Simulation summary

| compound | space group | case | theory | result |
|---|---|---|---|---|
| CoRb2F4 | I4/mmm | (001) surface plane, terminated by RbF over CoF2 | r2SCAN+U | outward relaxation of surface Rb atoms relative to the slab center -0.01 Å; outward relaxation of surface F atoms relative to the slab center -0.01 Å |
| GeTe | Pnma | (001) surface, ending in Ge over 2 Te | r2SCAN+rVV10 | outward relaxation of surface Ge atoms relative to the slab center -0.56 Å |
| Y3ScO6 | Ia-3 | (111) surface, ending in 3 O over 3 O and 3 O | r2SCAN meta-GGA | outward relaxation of surface O atoms relative to the slab center -0.07 Å |
| TlZnCe | P63/mmc | (10-10) surface plane, terminated by ZnTl over 2 Ce | r2SCAN meta-GGA | outward relaxation of surface Zn atoms relative to the slab center 0.04 Å; outward relaxation of surface Tl atoms relative to the slab center 0.18 Å |
| Li2CdSiS4 | Pmn21 | (120) surface, ending in Li over S, Cd, half a plane of S and S | r2SCAN meta-GGA | outward relaxation of surface Li atoms relative to the slab center -0.28 Å |
| SiO2 | P-1 | (010) surface plane, terminated by O over Si | r2SCAN meta-GGA | outward relaxation of surface O atoms relative to the slab center 0.06 Å |
| BaTeS3 | Pnma | (011) surface plane, terminated by S over Ba | r2SCAN+rVV10 | outward relaxation of surface S atoms relative to the slab center 0.08 Å |
| normal spinel TiMg2O4 | - | (100) surface plane, terminated by half a layer of Mg2O4 over Ti | r2SCAN meta-GGA | outward relaxation of surface Mg atoms relative to the slab center -0.47 Å; outward relaxation of surface O atoms relative to the slab center 0.19 Å |
| inverse Heusler Fe2CoSi | F-43m | (100) surface, ending in half a plane of FeSi over FeCo | r2SCAN meta-GGA | outward relaxation of surface Fe atoms relative to the slab center -0.04 Å; outward relaxation of surface Si atoms relative to the slab center -0.09 Å |
| Au2BaP4 | Fddd | (013) surface plane, terminated by P over P and BaAu2 | r2SCAN meta-GGA | outward relaxation of surface P atoms relative to the slab center -0.25 Å |
| Cs4Re6(CN)4S9 | P-1 | (100) surface, ending in 2 N over 2 Cs | r2SCAN+rVV10 | outward relaxation of surface N atoms relative to the slab center -0.03 Å |
| PbSb2Te4 | R-3m | (0001) surface, ending in Te over Sb | r2SCAN+rVV10 | outward relaxation of surface Te atoms relative to the slab center -0.01 Å |
| AlGaFe | Pmmm | (001) surface plane, terminated by half a layer of Al over FeGa | r2SCAN meta-GGA | outward relaxation of surface Al atoms relative to the slab center 0.13 Å |
| ScLiSiO4 | Pnma | (010) surface plane, terminated by half a layer of Li over O | r2SCAN meta-GGA | outward relaxation of surface Li atoms relative to the slab center -0.11 Å |
| InGeTe3 | R-3 | (0001) surface, ending in 3 Te over Ge | r2SCAN+rVV10 | outward relaxation of surface Te atoms relative to the slab center 0.00 Å |
| CrOBr | Pmmn | (001) surface plane, terminated by Br over Cr | r2SCAN+U+rVV10 | outward relaxation of surface Br atoms relative to the slab center 0.00 Å |